According to DFT (r2SCAN), niobium gallium carbide MAX phase (Nb2GaC) has an isobaric heat capacity at 300 K of 84.8 J/(mol K), a mass-specific heat capacity at 300 K of 0.317 J/(g K) and an electronic heat capacity of 1.2 J/(mol K).

As measured, Fe (Im-3m) has a heat capacity of 25.1 J/(mol K) (solid). At the DFT (r2SCAN) level, bcc Fe [Im-3m] shows an isobaric heat capacity at 300 K of 23.8 J/(mol K), a mass-specific heat capacity at 300 K of 0.426 J/(g K) and an electronic heat capacity of 0.5 J/(mol K).

At the DFT (r2SCAN) level, Ti4ON3 [#221] shows an isobaric heat capacity at 300 K of 158.4 J/(mol K), a mass-specific heat capacity at 300 K of 0.635 J/(g K) and an electronic heat capacity of 2.4 J/(mol K).

At the DFT (r2SCAN) level, Sc6Al2O [#225] shows an isobaric heat capacity at 300 K of 213.3 J/(mol K), a mass-specific heat capacity at 300 K of 0.628 J/(g K) and an electronic heat capacity of 5.4 J/(mol K).

At the DFT (r2SCAN) level, orthorhombic MnNiSi shows an isobaric heat capacity at 300 K of 67.5 J/(mol K), a mass-specific heat capacity at 300 K of 0.475 J/(g K) and an electronic heat capacity of 0.6 J/(mol K).

According to r2SCAN+rVV10, Cu2CdGeTe4 [I-42m] has an isobaric heat capacity at 300 K of 194.4 J/(mol K) and a mass-specific heat capacity at 300 K of 0.237 J/(g K).

According to DFT (r2SCAN), A15 Mo3Al [#223] has an isobaric heat capacity at 300 K of 91.6 J/(mol K), a mass-specific heat capacity at 300 K of 0.291 J/(g K) and an electronic heat capacity of 1.2 J/(mol K).

According to DFT (r2SCAN), LaPt2B [#180] has an isobaric heat capacity at 300 K of 91.2 J/(mol K), a mass-specific heat capacity at 300 K of 0.169 J/(g K) and an electronic heat capacity of 0.8 J/(mol K).

At the DFT (r2SCAN) level, CaRuO3 [Pnma] shows an isobaric heat capacity at 300 K of 103.0 J/(mol K), a mass-specific heat capacity at 300 K of 0.545 J/(g K) and an electronic heat capacity of 1.0 J/(mol K).

At the DFT (r2SCAN) level, Cr3SnN [P-4m2] shows an isobaric heat capacity at 300 K of 113.5 J/(mol K), a mass-specific heat capacity at 300 K of 0.393 J/(g K) and an electronic heat capacity of 2.0 J/(mol K).

According to DFT (r2SCAN), NbNiB2 [Pnma] has an isobaric heat capacity at 300 K of 74.4 J/(mol K), a mass-specific heat capacity at 300 K of 0.430 J/(g K) and an electronic heat capacity of 0.8 J/(mol K).